First-principles data

At the BLYP level, Ca4PTe2Cl in I4/mmm shows a mean electronic relative permittivity of 5.836, a long-wavelength refractive index (mean over directions) of 2.416 and a birefringence (extraordinary less ordinary index) of -0.012.

At the r2SCAN level, In2B3N5 in I-4m2 (at 2 GPa) (remark: doubtful: two programs disagree under PBEsol) shows a mean electronic relative permittivity of 7.010 and a long-wavelength refractive index (mean over directions) of 2.647.

According to r2SCAN, BaGa2SeSTe2 in Ama2 has a mean electronic relative permittivity of 6.037 and a long-wavelength refractive index (mean over directions) of 2.457.

According to r2SCAN, PbS in P21/m (at p = 1.5 GPa) (remark: doubtful) has a mean electronic relative permittivity of 9.216 and a long-wavelength refractive index (mean over directions) of 3.036. As measured, PbS (Fm-3m) at ambient pressure has a refractive index of 4.1. As measured, PbS (cubic, Fm-3m) at ambient pressure has an electronic permittivity of 17.

According to PBEsol, TiSiC2 in R3m (+2% biaxial strain in the (0001) plane) (remark: doubtful) has a mean electronic relative permittivity of 13.98 and a long-wavelength refractive index (mean over directions) of 3.739.

At the PBEsol level, Cu4Zn2Si2Se5S3 in P1 (under +2.25% shear between [001] and [100]) (remark: doubtful) shows a mean electronic relative permittivity of 8.783 and a long-wavelength refractive index (mean over directions) of 2.964.

At the r2SCAN level, ZrSnO4 in Cmmm shows a mean electronic relative permittivity of 4.318 and a long-wavelength refractive index (mean over directions) of 2.078.

According to LDA, MgLaCuP2 in P3m1 (remark: doubtful) has a mean electronic relative permittivity of 14.66 and a long-wavelength refractive index (mean over directions) of 3.829.